Simulation summary

Compound & Space group & System & Functional & Result \\
\hline
Rb2NaAlAs2 & Ibam, #72 & at 300 K & r²SCAN+rVV10 & median phonon mean free path for heat conduction 27 nm; thermal-conductivity-weighted median phonon group velocity 1.9 km/s; median phonon lifetime (heat-carrying modes) 11 ps \\
ZrRhGe (1 0 0) surface & F-43m, #216 & - & DFT-r2SCAN & surface energy γ 1.51 J m⁻² \\
La2Pd2O5 & P42/m, #84 & CB electrons & r²SCAN with spin–orbit coupling & thermopower at 900 K for a doping level of 1e+18 cm⁻³ -702 μV/K; thermopower at 900 K for a doping level of 1e+19 cm⁻³ -507 μV/K; thermopower at 900 K for a doping level of 1e+20 cm⁻³ -312 μV/K; thermopower at 900 K for a doping level of 1e+21 cm⁻³ -136 μV/K \\
CaNi2Al9 & P6/mmm, #191 & - & DFT-r2SCAN & Ca 3d projected DOS at the Fermi level (states/eV per Ca atom) 0.36; Ni 3d projected DOS at the Fermi level (states/eV per Ni atom) 0.30; Al 3p projected DOS at the Fermi level (states/eV per Al atom) 0.17 \\
Sc6Sn2Sb & P-62m, #189 & recoil-free γ-ray resonance absorption by tin-119 & DFT-r2SCAN & Sn Mössbauer isomer shift with respect to CaSnO3 or SnO2 1.74 mm/s; quadrupole splitting ΔEQ of Sn -0.51 mm/s; EFG tensor eigenvalue Vzz for Sn 6.16 ×10²¹ V/m²; (Vxx − Vyy)/Vzz at the Sn site 0.00 \\
Ni3In & Pm-3m, #221 & - & DFT-r2SCAN & magnetic moment per atom 0.23 μB per atom \\
TaBe12 & I4/mmm & - & DFT-r2SCAN & worst-axis ρ0λ 21.1 ×10⁻¹⁶ Ω m² \\
CaMgVI6 & P312 & - & HSE06+D3 & volume per atom 37.0 A^3/atom \\
CdGaAlS4 & I-4 & - & DFT-HSE06 & calculated lowest direct bandgap 3.70 eV; bandgap calculated with spin–orbit coupling (SOC) 3.70 eV \\
YbPaO3 & Pnma & - & DFT-r2SCAN & calculated density 9.92 g/cm³; energy above the lowest-energy combination of other phases 116 meV/atom; cohesive energy 6.86 eV/atom \\
In3Al3Sb2As4 & P3m1, #156 & -3% biaxial strain in the (11-20) plane, other dimensions held & DSH & calculated energy gap 1.24 eV \\
BaTeSe2 & P4mm, #99 & K substituting for Ba (K(Ba)), 1 in 8 & DFT-r2SCAN & lattice parameter along the a axis 5.399 Å; c 4.350 Å; average distance from the impurity site to the 8 nearest atoms 3.515 Å; ΔV/V (per-atom volumes) -0.552 % \\